When ZrTe (NiAs type, P63/mmc, 4 atoms per cell) is measured, the unit cell volume is 89.95 Å³, or 22.49 Å³ per atom.